{"formula": "Nb4GaC3", "sg": "P6_3/mmc, hexagonal", "xc": "DFT (r2SCAN)", "hull distance [meV per atom]": 0.0, "cohesive energy of the solid [eV/atom]": 7.09, "DOS at EF [per eV per atom]": 0.28, "bare Sommerfeld coefficient [mJ/(mol K²)]": 5.28, "density ρ [g/cc]": 7.69}
{"formula": "Au2Zn2Al", "sg": "Cmc21", "xc": "DFT (r2SCAN)", "hull distance [meV per atom]": 46, "cohesive energy of the solid [eV/atom]": 2.94, "DOS at EF [per eV per atom]": 0.20, "bare Sommerfeld coefficient [mJ/(mol K²)]": 2.30, "density ρ [g/cc]": 11.2, "ΔEf with SOC [eV/atom]": -0.285}
{"formula": "La3Pd2Pt7", "sg": "R-3m", "xc": "DFT (r2SCAN)", "hull distance [meV per atom]": 0.0, "cohesive energy of the solid [eV/atom]": 5.98, "DOS at EF [per eV per atom]": 0.69, "bare Sommerfeld coefficient [mJ/(mol K²)]": 19.6, "density ρ [g/cc]": 14.31, "ΔEf with SOC [eV/atom]": -0.979}
{"formula": "CrSnO4", "sg": "Cmmm", "xc": "DFT (r2SCAN)", "hull distance [meV per atom]": 89, "cohesive energy of the solid [eV/atom]": 4.96, "DOS at EF [per eV per atom]": 0.16, "bare Sommerfeld coefficient [mJ/(mol K²)]": 2.22, "density ρ [g/cc]": 6.00, "ΔEf with SOC [eV/atom]": -1.934}
{"formula": "Li3Ce3InS8", "sg": "R-3m", "xc": "DFT (r2SCAN)", "hull distance [meV per atom]": 72, "cohesive energy of the solid [eV/atom]": 4.61, "DOS at EF [per eV per atom]": 0.98, "bare Sommerfeld coefficient [mJ/(mol K²)]": 34.6, "density ρ [g/cc]": 3.95}
{"formula": "Pd2NiGa", "sg": "Fmmm, orthorhombic", "xc": "DFT (r2SCAN)", "hull distance [meV per atom]": 94, "cohesive energy of the solid [eV/atom]": 4.31, "DOS at EF [per eV per atom]": 0.54, "bare Sommerfeld coefficient [mJ/(mol K²)]": 5.04, "density ρ [g/cc]": 10.49}
{"formula": "V6IrPt", "sg": "Pm-3, cubic", "xc": "DFT (r2SCAN)", "hull distance [meV per atom]": 4, "cohesive energy of the solid [eV/atom]": 5.63, "DOS at EF [per eV per atom]": 0.99, "bare Sommerfeld coefficient [mJ/(mol K²)]": 18.64, "density ρ [g/cc]": 10.61, "ΔEf with SOC [eV/atom]": -0.534}
{"formula": "NbAu2Zn", "sg": "P4/mmm, tetragonal", "xc": "DFT (r2SCAN)", "hull distance [meV per atom]": 15, "cohesive energy of the solid [eV/atom]": 3.88, "DOS at EF [per eV per atom]": 0.63, "bare Sommerfeld coefficient [mJ/(mol K²)]": 5.92, "density ρ [g/cc]": 13.89, "ΔEf with SOC [eV/atom]": -0.214}